Calculated properties

1. CeGaO₃ (cerium gallate) (Pnma): r2SCAN+U site moments (Ce) 0.95 μB
2. Ir₂Nb₃V₃ (R32): DFT-r2SCAN quadrupole coupling size (V) 0.314 MHz, highest NQR line (V) 0.062 MHz
3. Ca₂CoO₆Rh (010) (P-1), top layer a half-occupied layer of Co, then O: DFT-r2SCAN tensile surface stress averaged over directions -1.2 N/m
4. O₈Sn₃Ti (Immm), Sn-on-Ti antisite defect, at the chemical potential limit most favorable to the defect: r2SCAN with HSE06 band edges (remark: Its formation energy is below zero at every Fermi level, so either the crystal takes up this defect in bulk, or a competing phase that would limit it isn't listed) formation energy with Fermi level at valence band top (charge 0) -0.29 eV
5. Au2CdGeSe2Te2 (Fmm2): DFT (LDA) (remark: doubtful: it includes the strain energy of another functional's geometry) formation energy -0.08 eV/atom
6. MgHg2SeTe2 (Cm), (010) surface, 9.0 Å film: DFT-HSE06 surface ionization energy 5.87 eV
7. ordered Hg₀.₅Zn₀.₅S (R3m): DFT-r2SCAN net magnetic moment 0.00 μB/atom
8. amorphous Si52Al28P20 oxide: r2SCAN+rVV10 (remark: a learned potential made the glass; this method failed its lab check; its conductivities tend to be low) Allen-Feldman thermal conductivity at 300 K 0.849 W/(m K), thermal diffusivity at 300 K 0.493 mm²/s